compound, space group, functional, "volume of the conventional unit cell (hexagonal axes, 24 atoms) [Å³]"
Pb4Ge3Sn, R3m, LDA, 778.0